{"formula": "rubidium potassium gold telluride RbKAu₂Te₂", "sg": "#164", "xc": "r2SCAN+rVV10", "theoretical Eg^SOC [eV]": 0.00}
{"formula": "Ti2GaC MAX phase", "sg": "P63/mmc", "case": "dilute As solute", "xc": "DFT (r2SCAN)", "remark": "it replaces Ga", "dissolution enthalpy under solute-saturated conditions [eV]": -0.10, "solute misfit volume [Å³ per solute atom]": -2.5}
{"formula": "barium thulium rhenium oxide Ba₂TmReO₆", "sg": "#225", "xc": "DFT (r2SCAN)", "average spin moment per Re atom including induced moments [Bohr magnetons]": 1.98}
{"formula": "hafnium tungsten carbide HfWC", "sg": "#157", "xc": "DFT (PBEsol)", "intrinsic resistivity at 300 K [μΩ·cm]": 68.2}
{"formula": "yttrium scandium arsenide Y₂ScAs₃", "sg": "#139", "xc": "DFT (r2SCAN)", "elastic tensor component C11 [GPa]": 155, "elastic tensor component C12 [GPa]": 64.1, "elastic tensor component C13 [GPa]": 29.4, "elastic tensor component C33 [GPa]": 193, "elastic tensor component C44 [GPa]": 45.5, "elastic tensor component C66 [GPa]": 81.1}
{"formula": "BaLa2Ga2As4", "sg": "P21/c", "xc": "DFT (r2SCAN)", "heat of formation [eV per atom]": -1.23}
{"formula": "Sr5Ta4O15", "sg": "P-3c1", "xc": "DFT (r2SCAN)", "Ta 5d electron count per atom (filled states)": 2.4, "centre of gravity of the occupied Ta 5d states with respect to the top of the valence band [eV]": -3.24, "O 2p electron count per atom (filled states)": 5.0, "centre of gravity of the occupied O 2p states with respect to the top of the valence band [eV]": -1.84}
{"formula": "In2Cr3O8", "sg": "C2/m", "case": "(001) surface, ending in half a plane of O over half a plane of Cr, half a plane of O and In", "xc": "DFT (r2SCAN)", "sphere-integrated magnetisation of the outermost chromium atoms [Bohr magnetons]": 1.96}
{"formula": "titanium tin oxide TiSnO₂", "sg": "#4", "case": "spin-restricted", "xc": "r2SCAN+U+rVV10", "heat of formation [eV per atom]": -2.32}
{"formula": "Ba2Mn2OSe2F2", "sg": "I4/mmm", "xc": "hybrid DFT (HSE06)", "ε_inf": 4.59, "refractive index": 2.14, "n_max − n_min": 0.204, "electronic zero-frequency reflectivity R(0)": 0.132, "electronic contribution to the polarizability [Å³ per formula unit]": 23.3}
{"formula": "CaPdCuGa", "sg": "R3m", "xc": "DFT (r2SCAN)", "ρλ along the worst axis [×10⁻¹⁶ Ω m²]": 23.7}
{"formula": "CsUOSe₂", "sg": "#11", "xc": "r2SCAN+rVV10", "abs(CQ) for O [MHz]": 0.624, "position of the highest-frequency peak in the oxygen NQR spectrum [MHz]": 0.185}